Simulation summary

iron(III) oxychloride (Pmmn); r2SCAN + spin-orbit coupling; orbital moment of Cl for a-axis magnetisation: 0.003 Bohr magnetons